Computed values

We ran r²SCAN on HfBa2OS3 in Immm, #71 and found that its vibrational entropy (50 K) is 31.5 J/(mol K), its vibrational entropy (100 K) is 87.5 J/(mol K), its vibrational entropy (200 K) is 176.4 J/(mol K), its vibrational entropy (298 K) is 238.0 J/(mol K), its vibrational entropy (600 K) is 354.9 J/(mol K) and its vibrational entropy (1000 K) is 442.4 J/(mol K).
We ran r²SCAN+rVV10 on CeCs2Br4Cl2 in C2/m, #12 and found that its vibrational entropy (50 K) is 110.7 J/(mol K), its vibrational entropy (100 K) is 225.0 J/(mol K), its vibrational entropy (200 K) is 364.5 J/(mol K), its vibrational entropy (298 K) is 450.9 J/(mol K), its vibrational entropy (600 K) is 605.7 J/(mol K) and its vibrational entropy (1000 K) is 720.0 J/(mol K).
We ran r²SCAN+U on MgMn2P2O8 in P-1, #2 and found that its vibrational entropy (50 K) is 12 J/(mol K), its vibrational entropy (100 K) is 52 J/(mol K), its vibrational entropy (200 K) is 142 J/(mol K), its vibrational entropy (298 K) is 220 J/(mol K), its vibrational entropy (600 K) is 396 J/(mol K) and its vibrational entropy (1000 K) is 549 J/(mol K).
We ran r²SCAN on In2MgN2 in R-3m, #166 and found that its vibrational entropy (50 K) is 8.5 J/(mol K), its vibrational entropy (100 K) is 32.0 J/(mol K), its vibrational entropy (200 K) is 79.5 J/(mol K), its vibrational entropy (298 K) is 118.0 J/(mol K), its vibrational entropy (600 K) is 196.5 J/(mol K) and its vibrational entropy (1000 K) is 258.0 J/(mol K).
When α-SrSiO3 in C2/c, #15 is calculated with r²SCAN, the vibrational entropy (50 K) is 6.5 J/(mol K), the vibrational entropy (100 K) is 25.5 J/(mol K), the vibrational entropy (200 K) is 63.5 J/(mol K), the vibrational entropy (298 K) is 95.0 J/(mol K), the vibrational entropy (600 K) is 165.0 J/(mol K) and the vibrational entropy (1000 K) is 223.5 J/(mol K). Experiment gives it a standard entropy of 96.6 J/(mol K) (298 K).
When L1₂-ordered AgPt3 is calculated with r²SCAN, the vibrational entropy (50 K) is 22.8 J/(mol K), the vibrational entropy (100 K) is 65.2 J/(mol K), the vibrational entropy (200 K) is 125.2 J/(mol K), the vibrational entropy (298 K) is 162.8 J/(mol K), the vibrational entropy (600 K) is 231.6 J/(mol K) and the vibrational entropy (1000 K) is 282.4 J/(mol K).
We ran r²SCAN+rVV10 on SnBa3TeS4 in Cmcm, #63 and found that its vibrational entropy (50 K) is 72.0 J/(mol K), its vibrational entropy (100 K) is 168.3 J/(mol K), its vibrational entropy (200 K) is 296.1 J/(mol K), its vibrational entropy (298 K) is 378.9 J/(mol K), its vibrational entropy (600 K) is 531.0 J/(mol K) and its vibrational entropy (1000 K) is 644.4 J/(mol K).
We ran r²SCAN+U on Co2FeGeO6 in R3 and found that its vibrational entropy (50 K) is 4 J/(mol K), its vibrational entropy (100 K) is 26 J/(mol K), its vibrational entropy (200 K) is 90 J/(mol K), its vibrational entropy (298 K) is 153 J/(mol K), its vibrational entropy (600 K) is 299 J/(mol K) and its vibrational entropy (1000 K) is 419 J/(mol K).
We ran r²SCAN on BeLiP in P4/nmm, #129 and found that its vibrational entropy (50 K) is 1.2 J/(mol K), its vibrational entropy (100 K) is 8.4 J/(mol K), its vibrational entropy (200 K) is 32.1 J/(mol K), its vibrational entropy (298 K) is 53.4 J/(mol K), its vibrational entropy (600 K) is 99.9 J/(mol K) and its vibrational entropy (1000 K) is 136.5 J/(mol K).
We ran r²SCAN on CuBa2O2Se in P4/mmm, #123 and found that its vibrational entropy (50 K) is 22.2 J/(mol K), its vibrational entropy (100 K) is 68.4 J/(mol K), its vibrational entropy (200 K) is 144.0 J/(mol K), its vibrational entropy (298 K) is 196.2 J/(mol K), its vibrational entropy (600 K) is 296.4 J/(mol K) and its vibrational entropy (1000 K) is 371.4 J/(mol K).
We ran r²SCAN on CdEr2S4 spinel and found that its vibrational entropy (50 K) is 30.8 J/(mol K), its vibrational entropy (100 K) is 83.3 J/(mol K), its vibrational entropy (200 K) is 172.2 J/(mol K), its vibrational entropy (298 K) is 234.5 J/(mol K), its vibrational entropy (600 K) is 352.1 J/(mol K) and its vibrational entropy (1000 K) is 440.3 J/(mol K).
We ran r²SCAN+U on CuCoAlO4 in P4122 and found that its vibrational entropy (50 K) is 2.8 J/(mol K), its vibrational entropy (100 K) is 16.8 J/(mol K), its vibrational entropy (200 K) is 60.2 J/(mol K), its vibrational entropy (298 K) is 104.3 J/(mol K), its vibrational entropy (600 K) is 206.5 J/(mol K) and its vibrational entropy (1000 K) is 291.2 J/(mol K).
When BeMgTe2 in Pmn2_1, #31 is calculated with r²SCAN+rVV10, the vibrational entropy (50 K) is 20.0 J/(mol K), the vibrational entropy (100 K) is 49.2 J/(mol K), the vibrational entropy (200 K) is 96.0 J/(mol K), the vibrational entropy (298 K) is 129.6 J/(mol K), the vibrational entropy (600 K) is 195.2 J/(mol K) and the vibrational entropy (1000 K) is 245.2 J/(mol K).
When AgGeF6 in P-1, #2 is calculated with r²SCAN, the vibrational entropy (50 K) is 20.8 J/(mol K), the vibrational entropy (100 K) is 60.8 J/(mol K), the vibrational entropy (200 K) is 136.0 J/(mol K), the vibrational entropy (298 K) is 196.0 J/(mol K), the vibrational entropy (600 K) is 320.0 J/(mol K) and the vibrational entropy (1000 K) is 418.4 J/(mol K).
When La2BaSe4 in Pnma, #62 is calculated with r²SCAN+rVV10, the vibrational entropy (50 K) is 44.1 J/(mol K), the vibrational entropy (100 K) is 121.8 J/(mol K), the vibrational entropy (200 K) is 228.2 J/(mol K), the vibrational entropy (298 K) is 295.4 J/(mol K), the vibrational entropy (600 K) is 415.8 J/(mol K) and the vibrational entropy (1000 K) is 504.0 J/(mol K).
We ran r²SCAN on Ta2Si in I4/mcm, #140 and found that its vibrational entropy (50 K) is 7.2 J/(mol K), its vibrational entropy (100 K) is 27.3 J/(mol K), its vibrational entropy (200 K) is 62.1 J/(mol K), its vibrational entropy (298 K) is 87.3 J/(mol K), its vibrational entropy (600 K) is 136.2 J/(mol K) and its vibrational entropy (1000 K) is 173.7 J/(mol K). As measured, it has a standard entropy of 105.44 J/(mol K) (298 K).
When Na3MgCO7P in P2_1/m, #11 is calculated with r²SCAN, the vibrational entropy (50 K) is 14 J/(mol K), the vibrational entropy (100 K) is 62 J/(mol K), the vibrational entropy (200 K) is 162 J/(mol K), the vibrational entropy (298 K) is 243 J/(mol K), the vibrational entropy (600 K) is 421 J/(mol K) and the vibrational entropy (1000 K) is 572 J/(mol K).
We ran r²SCAN+rVV10 on vacancy-ordered double perovskite PdRb2Cl6 and found that its vibrational entropy (50 K) is 55.8 J/(mol K), its vibrational entropy (100 K) is 138.6 J/(mol K), its vibrational entropy (200 K) is 260.1 J/(mol K), its vibrational entropy (298 K) is 342.0 J/(mol K), its vibrational entropy (600 K) is 494.1 J/(mol K) and its vibrational entropy (1000 K) is 607.5 J/(mol K).
When β-ZrSi in Cmcm is calculated with r²SCAN, the vibrational entropy (50 K) is 1.8 J/(mol K), the vibrational entropy (100 K) is 10.4 J/(mol K), the vibrational entropy (200 K) is 30.8 J/(mol K), the vibrational entropy (298 K) is 47.2 J/(mol K), the vibrational entropy (600 K) is 79.6 J/(mol K) and the vibrational entropy (1000 K) is 104.4 J/(mol K).
We ran r²SCAN on Al16Pd7Hf6 in Fm-3m, #225 and found that its vibrational entropy (50 K) is 67 J/(mol K), its vibrational entropy (100 K) is 244 J/(mol K), its vibrational entropy (200 K) is 580 J/(mol K), its vibrational entropy (298 K) is 826 J/(mol K), its vibrational entropy (600 K) is 1305 J/(mol K) and its vibrational entropy (1000 K) is 1670 J/(mol K).
We ran r²SCAN+U on V2CrAlO6 in R3, #146 and found that its vibrational entropy (50 K) is 3 J/(mol K), its vibrational entropy (100 K) is 19 J/(mol K), its vibrational entropy (200 K) is 78 J/(mol K), its vibrational entropy (298 K) is 140 J/(mol K), its vibrational entropy (600 K) is 284 J/(mol K) and its vibrational entropy (1000 K) is 405 J/(mol K).
When SrPtIn in Pnma is calculated with r²SCAN, the vibrational entropy (50 K) is 23.1 J/(mol K), the vibrational entropy (100 K) is 59.7 J/(mol K), the vibrational entropy (200 K) is 106.8 J/(mol K), the vibrational entropy (298 K) is 135.6 J/(mol K), the vibrational entropy (600 K) is 187.5 J/(mol K) and the vibrational entropy (1000 K) is 225.6 J/(mol K).
When SrCo3P4O14 in P2_1/c, #14 is calculated with r²SCAN+U, the vibrational entropy (50 K) is 20 J/(mol K), the vibrational entropy (100 K) is 88 J/(mol K), the vibrational entropy (200 K) is 238 J/(mol K), the vibrational entropy (298 K) is 367 J/(mol K), the vibrational entropy (600 K) is 662 J/(mol K) and the vibrational entropy (1000 K) is 917 J/(mol K).
When Tl3VO4 in Imm2 is calculated with r²SCAN, the vibrational entropy (50 K) is 76.0 J/(mol K), the vibrational entropy (100 K) is 145.6 J/(mol K), the vibrational entropy (200 K) is 239.2 J/(mol K), the vibrational entropy (298 K) is 302.4 J/(mol K), the vibrational entropy (600 K) is 428.0 J/(mol K) and the vibrational entropy (1000 K) is 526.4 J/(mol K).